DFT results

Within r2SCAN+rVV10, Eu8(CN)(CN2)3I9 (#156) is found to have an average QTAIM charge of Eu of 1.55 e, an average QTAIM charge of C of 1.47 e, an average QTAIM charge of N of -1.65 e and an average QTAIM charge of I of -0.75 e. LaU2O7 (#11) was studied in r2SCAN+U, where its average QTAIM charge of La equals 2.17 e, its average QTAIM charge of U equals 2.97 e and its average QTAIM charge of O equals -1.16 e. Hf3Zn11 (#71) was studied in r2SCAN, where its average QTAIM charge of Hf equals 1.51 e and its average QTAIM charge of Zn equals -0.41 e. Within r2SCAN+rVV10, C5H5N3O4 (#14) is found to have an average QTAIM charge of C of 0.94 e, an average QTAIM charge of H of 0.21 e, an average QTAIM charge of O of -0.86 e and an average QTAIM charge of N of -0.76 e. ordered Ba0.625Sr0.375 (#25) was studied in r2SCAN, where its average QTAIM charge of Ba equals 0.17 e and its average QTAIM charge of Sr equals -0.10 e. Within r2SCAN, KTi5Se8 (#12) is found to have an average QTAIM charge of K of 0.84 e, an average QTAIM charge of Ti of 1.59 e and an average QTAIM charge of Se of -1.10 e. Within r2SCAN, Tc2O3F2 (#2) is found to have an average QTAIM charge of Tc of 2.17 e, an average QTAIM charge of O of -0.99 e and an average QTAIM charge of F of -0.68 e. Ti6FeSn2 (P-62m) was studied in r2SCAN, where its average QTAIM charge of Ti equals 0.96 e, its average QTAIM charge of Fe equals -2.37 e and its average QTAIM charge of Sn equals -1.68 e. RbK3Cu2As2 (#6) was studied in r2SCAN+rVV10, where its average QTAIM charge of Rb equals 0.70 e, its average QTAIM charge of K equals 0.74 e, its average QTAIM charge of Cu equals -0.15 e and its average QTAIM charge of As equals -1.31 e. Within r2SCAN, SrPdSn4 (#63) is found to have an average QTAIM charge of Sr of 1.37 e, an average QTAIM charge of Pd of -0.86 e and an average QTAIM charge of Sn of -0.13 e. Within r2SCAN, HfWAl6 (P4/mmm) is found to have an average QTAIM charge of Hf of 0.60 e, an average QTAIM charge of W of -3.32 e and an average QTAIM charge of Al of 0.45 e. Within r2SCAN, SbP3O9 (#9) is found to have an average QTAIM charge of Sb of 2.24 e, an average QTAIM charge of P of 3.88 e and an average QTAIM charge of O of -1.54 e. Within r2SCAN+rVV10, C9H10N4S2 (P-1) is found to have an average QTAIM charge of C of 0.35 e, an average QTAIM charge of H of 0.17 e, an average QTAIM charge of N of -1.32 e and an average QTAIM charge of S of 0.23 e. Ru2PdPt9 (#123) was studied in r2SCAN, where its average QTAIM charge of Ru equals 0.60 e, its average QTAIM charge of Pd equals 0.15 e and its average QTAIM charge of Pt equals -0.15 e. Within r2SCAN+rVV10, C14H20O8 (#5) is found to have an average QTAIM charge of C of 0.58 e, an average QTAIM charge of H of 0.05 e and an average QTAIM charge of O of -1.16 e. Within r2SCAN+rVV10, Cs2BeBr4 (Pnma) is found to have an average QTAIM charge of Cs of 0.85 e, an average QTAIM charge of Be of 1.69 e and an average QTAIM charge of Br of -0.85 e. YTi4Rh5 (P4/mmm) was studied in r2SCAN, where its average QTAIM charge of Y equals 1.51 e, its average QTAIM charge of Ti equals 1.48 e and its average QTAIM charge of Rh equals -1.49 e. Within r2SCAN+U, RbLaPuCl6 (#163) is found to have an average QTAIM charge of Rb of 0.89 e, an average QTAIM charge of La of 2.09 e, an average QTAIM charge of Pu of 1.64 e and an average QTAIM charge of Cl of -0.77 e. Within r2SCAN, Ba3Mg7Pt4 (#12) is found to have an average QTAIM charge of Ba of 1.12 e, an average QTAIM charge of Mg of 1.25 e and an average QTAIM charge of Pt of -3.02 e. Sc2MgHfP4 (#10) was studied in r2SCAN, where its average QTAIM charge of Sc equals 1.71 e, its average QTAIM charge of Mg equals 1.68 e, its average QTAIM charge of Hf equals 1.96 e and its average QTAIM charge of P equals -1.77 e. YFe3Ge2 (#12) was studied in r2SCAN, where its average QTAIM charge of Y equals 1.64 e, its average QTAIM charge of Fe equals 0.09 e and its average QTAIM charge of Ge equals -0.96 e. CsAgPuS3 (#63) was studied in r2SCAN+rVV10, where its average QTAIM charge of Cs equals 0.81 e, its average QTAIM charge of Ag equals 0.30 e, its average QTAIM charge of Pu equals 1.93 e and its average QTAIM charge of S equals -1.01 e. La2Ni3RhGa4 (#115) was studied in r2SCAN, where its average QTAIM charge of La equals 1.53 e, its average QTAIM charge of Ni equals -0.63 e, its average QTAIM charge of Rh equals -0.88 e and its average QTAIM charge of Ga equals -0.07 e. Ba3AsAt2 (#12) was studied in r2SCAN+rVV10, where its average QTAIM charge of Ba equals 1.25 e, its average QTAIM charge of As equals -1.98 e and its average QTAIM charge of At equals -0.89 e. La3Rh8Sn (#160) was studied in r2SCAN, where its average QTAIM charge of La equals 1.40 e, its average QTAIM charge of Rh equals -0.57 e and its average QTAIM charge of Sn equals 0.39 e. Within r2SCAN, BaAl2TiO6 (C2/c) is found to have an average QTAIM charge of Ba of 1.62 e, an average QTAIM charge of Al of 2.58 e, an average QTAIM charge of Ti of 2.23 e and an average QTAIM charge of O of -1.50 e. UOI3 (C2/m) was studied in r2SCAN+rVV10, where its average QTAIM charge of U equals 2.35 e, its average QTAIM charge of O equals -1.18 e and its average QTAIM charge of I equals -0.39 e. Ti4VGa5 (#123) was studied in r2SCAN, where its average QTAIM charge of Ti equals 0.94 e, its average QTAIM charge of V equals 0.67 e and its average QTAIM charge of Ga equals -0.89 e. Sr6Rh2Ag (#162) was studied in r2SCAN, where its average QTAIM charge of Sr equals 1.12 e, its average QTAIM charge of Rh equals -2.35 e and its average QTAIM charge of Ag equals -2.00 e. YPdGe2 (#71) was studied in r2SCAN, where its average QTAIM charge of Y equals 1.72 e, its average QTAIM charge of Pd equals -0.94 e and its average QTAIM charge of Ge equals -0.39 e. AgMnCr4S8 (#216) was studied in r2SCAN, where its average QTAIM charge of Ag equals 0.48 e, its average QTAIM charge of Mn equals 1.28 e, its average QTAIM charge of Cr equals 1.41 e and its average QTAIM charge of S equals -0.92 e. Within r2SCAN+rVV10, Ag4ZnCl6 (Cc) is found to have an average QTAIM charge of Ag of 0.60 e, an average QTAIM charge of Zn of 1.15 e and an average QTAIM charge of Cl of -0.59 e.